Computed values

## VFeSb (vanadium iron antimonide) in P6_3/mmc, #194, (11-20)-oriented surface, 8.7 Å film
HSE12s results
remark: doubtful: it includes the strain energy of another functional's geometry
γ_surf: -0.08 J m-2

## LuZrMnB6 in Pmma
PBEsol+DMFT at 600 K with a fixed double counting results
relative DMFT spectral weight of the magnetic ions at the poorer gap edge (taken as 0 for no gap or a gap set by a wide band): 0.00 %
DMFT average long-lived local moment per Mn atom: 0.20 Bohr magnetons

## SrLaZn2Si2 (strontium lanthanum zinc silicide) in C2/c, #15
N12 results
near-Fermi-level density of states (DOS, window half-width ≈ 0.4 eV): 0.525 states/eV per atom

## NiRhO4 (nickel rhodium oxide) in I4_1md, #109
r²SCAN+U results
3d-projected local density of states at the Fermi level per eV per nickel atom: 0.32
4d-projected local density of states at the Fermi level per eV per rhodium atom: 0.77
2p-projected local density of states at the Fermi level per eV per oxygen atom: 0.42

## NbIrGe in Pnma, electrons
r²SCAN + SOC results
remark: The undoped crystal's own electrons and holes change the coefficient by 10 μV/K or more up to 10²¹ per cm³ at 300 K, up to 10²¹ at 600 K and up to 10²¹ at 900 K, and the second set's often at heavier doping and lower temperature too. Those values, of which some even have their sign reversed, hang on the overlap, and on giving electrons and holes the same relaxation time
thermopower S with 1e+18 carriers/cm³ at room temperature: 1 μV K⁻¹
thermopower S with 1e+19 carriers/cm³ at room temperature: 1 μV K⁻¹
thermopower S with 1e+20 carriers/cm³ at room temperature: 0 μV K⁻¹
thermopower S with 1e+21 carriers/cm³ at room temperature: -3 μV K⁻¹

## crystalline Al3Hf/a-Al2O3 stack, with 2 interfacial O atoms per nm²
r²SCAN with HSE06 band edges results
remark: a learned potential made the glass; doubtful
EF − Ev at the interface: 4.925 eV

## Fe2RuPt8 intermetallic in C2/m, #12
DFT-r2SCAN results
Fe-site Vzz: -0.73 ×10²¹ V/m²
EFG asymmetry (Fe): 0.60
Ru-site Vzz: 2.21 ×10²¹ V/m²
abs(CQ) for Ru: 24.6 MHz
highest pure quadrupole resonance frequency of ruthenium: 7.29 MHz

## Ba2Zr7O16 (barium zirconium oxide) in R-3, #148, N substituting for O, site 18f at 0.01 0.29 0.14
r²SCAN with HSE06 band edges results
remark: further charges may be stable
emission linewidth at room temperature for electron capture by the 0 charge state: 0.70 eV

## Sc2RhSi3 (scandium rhodium silicide) in P6_3/mmc, #194
DFT-r2SCAN results
absorptive part of the interband relative permittivity at 3 eV: 16
absorptive part of the interband relative permittivity at 5 eV: 11

## HfZrO4, B migration by the interstitial mechanism, ordered ferroelectric, charge -1
RPA+ on HSE06's orbitals results
remark: this method missed its lab check
activation energy for migration along [0 0 1]: 1.54 eV

## Cu2MgSiS4 in I-42m
DFT-r2SCAN results
remark: signs depend on the cell's orientation
electronic contribution to the electro-optic coefficient r41: -0.01 pm/V
electronic contribution to the electro-optic coefficient r63: -0.01 pm/V

## SnSi2Ge3 in C222_1, #20
B3PW91 results
calculated band-gap energy: 1.35 eV

## GaTeSiAs, isolated sheet, two layers, turned 180°, Te over Si
BEEF-vdW results
remark: doubtful
ionization potential (IP): 5.61 eV

## Ba2BiAlS5 (barium bismuth aluminum sulfide) in Cmc2_1, #36
r²SCAN+rVV10 and r²SCAN results
strongest infrared line wavenumber: 309 cm-1
intensity of the strongest infrared line: 548 km/mol
infrared intensity sum: 4217 km/mol
highest polar LO phonon frequency: 488 cm-1

## InGa18AlN20 (indium gallium aluminum nitride) in Pmm2, #25, temperature: 300, bands: hse06, carriers: holes, doping: 19
AMSET (r²SCAN's bands fitted to HSE06's, with spin-orbit coupling) results
Seebeck coefficient calculated with AMSET at room temperature and a hole concentration of 10¹⁹ cm⁻³: 228 μV K⁻¹
maximum p-type power factor at room temperature from AMSET: 5.2 μW/(cm K²)
doping-optimised p-type AMSET power factor along the most favourable axis at room temperature: 12.7 μW/(cm K²)
p-type power factor anisotropy at room temperature (AMSET, best-axis peak over worst-axis value at the same doping): 1000
maximum p-type thermoelectric figure of merit at room temperature (assumed κL): 0.15

## Ba2SrFeO6 in I4/m
PBEsol+DMFT results
largest persistent d-electron local moment in the paramagnet: 2.672 Bohr magnetons
highest instantaneous on-site magnetic moment of the d electrons: 2.970 Bohr magnetons